DFT results

According to r2SCAN+U, Li$_{2}$FeWO$_{6}$ in P1, No. 1 has a separation of the two highest valence bands in the VBM spin channel of 0.34 eV. At the r2SCAN+rVV10 level, ScPSe2S2 in P-1 shows a mean atomic volume of 24.0 Å3/atom. At the r²SCAN level, Zr3TiTe4 in Pmn21 shows a calculated energy gap including spin-orbit interaction of 0.00 eV. At the r²SCAN level, LiPtRhO$_{4}$ in Imma, No. 74 shows an electron density-of-states effective mass of 1.4 m0, a N$_{c}$ at 300 K of 4.2e+19 cm^-3, an energy offset of the second conduction band from the first of 0.00 eV, a m$_{h}$* of 4.5 m0, a valence band DOS mass of 5.3 m0 and a VB effective density of states at 300 K of 3.1e+20 cm^-3. At the PET-OMat-S (machine-learned potential) level, HfTi2N in Cmmm shows a bulk modulus K of 140 GPa. According to r2SCAN+U, Co$_{6}$O$_{5}$F$_{7}$ in P1, No. 1 has a cobalt 3d occupation number per atom of 6.9, a mean energy of the filled cobalt 3d states measured from the valence band edge of -3.85 eV, an oxygen 2p occupation number per atom of 5.0, a mean energy of the filled oxygen 2p states measured from the valence band edge of -2.91 eV, a fluorine 2p occupation number per atom of 5.7 and a mean energy of the filled fluorine 2p states measured from the valence band edge of -4.66 eV. According to r²SCAN, TaZnAl in Imma, No. 74 has a minimum Zn–Zn interatomic distance of 2.48 Å, a nearest-neighbour Zn–Al distance of 2.51 Å and a nearest-neighbour Ta–Al distance of 2.93 Å. At the r2SCAN+rVV10 level, K$_{2}$UPuS$_{6}$ in P2$_{1}$/c, No. 14 shows a mean atomic volume of 26.6 Å3/atom. According to r2SCAN with HSE06 band edges, $\mathrm{B_{Si}}$ in spurrite (Ca$_{5}$Si$_{2}$O$_{8}$(CO$_{3}$)) (4e position (0.44, 0.22, 0.37), grown under conditions most conducive to this defect) has a formation energy for E$_{F}$ in the middle of the band gap of -0.23 eV. According to PBE0@PBE, neutral $\mathrm{Zr_{Hf}}$ in ordered Hf$_{0.5}$Zr$_{0.5}$O$_{2}$ in I4$_{1}$/a, No. 88 (24-atom supercell) has a calculated widest DOS gap near the Fermi level E$_{F}$ of 6.925 eV and a calculated energy of the lowest unoccupied state relative to the highest occupied state of 6.925 eV. At the r2SCAN+U level, Ba$_{4}$Mn$_{3}$ZrO$_{12}$ in R$\bar{3}$m, No. 166 (T/K = 300) shows an intragrain lattice thermal conductivity along a for a grain size of 100 nm of 3.6 W/(m·K), a lattice thermal conductivity κ$_{L}$ of an individual 100 nm crystallite along the b axis of 3.6 W/(m·K) and a lattice thermal conductivity along the c axis within a single 100 nm grain of 4.3 W/(m·K). At the r²SCAN level, Sr$_{2}$Ga$_{3}$Si in Fmmm, No. 69 shows a gallium 4s occupation number per atom of 1.1, an occupied Ga 4s band center relative to the Fermi level of -6.97 eV, a gallium 4p occupation number per atom of 2.7, an occupied Ga 4p band center relative to the Fermi level of -2.54 eV, a silicon 3p occupation number per atom of 3.3 and an occupied Si 3p band center relative to the Fermi level of -2.75 eV.